Simulation summary

* Cu4MoO5 (P-43m): HSE06 volume of the unit cell (Z = 1) 239.7 Å³
* Pt2SSe (P-4m2): PBEsol volume of the unit cell (4 atoms) 78.72 Å³, volume per atom 19.68 Å³
* InTlF6 (#143): PBEsol volume of the conventional unit cell 367.3 Å³, number of atoms in the cell 24
* Cs4ThMo4O16 (#13): r2SCAN unit cell volume (Z = 2) 972.5 Å³
* rock-salt MgS (Fm-3m): PBE unit cell volume (8 atoms) 142.8 Å³, volume per atom 17.85 Å³
* Ru5Pt (#59): MACE-MPA-0 (machine-learned potential) cell volume V (Z = 2) 168.8 Å³
* Si4C3Ge (#38): r2SCAN conventional cell volume 201.7 Å³, number of atoms in the cell 16
* Ag2CdGeS3Te (P1): HSE06 cell volume 404.9 Å³, number of formula units Z 2, volume per atom 25.30 Å³
* Li3PaU2Se6 (#12): r2SCAN volume of the unit cell (Z = 2) 573.6 Å³
* SnPb4Ge5 (I-4): PBEsol cell volume 618.8 Å³, number of atoms in the cell 20
* MnTa3S6 (#182): r2SCAN unit-cell volume 366.6 Å³, number of atoms in the cell 20
* Au2Ag2In (#12): PBEsol unit cell volume (Z = 2) 175.9 Å³
* TaPd (#129): HISS cell volume V 64.99 Å³, number of formula units Z 2
* Pr2O3 (dipraseodymium trioxide) (#164): MACE-MPA-0 (machine-learned potential) cell volume V 80.26 Å³, number of atoms in the cell 5
* YAuSi (#36): PET-OMAD-S (machine-learned potential) unit cell volume 241.0 Å³, number of formula units Z 4, volume per atom 20.08 Å³
* Bi6Zn2Ru8O27 (C2): r2SCAN cell volume V 1072 Å³, number of formula units Z 2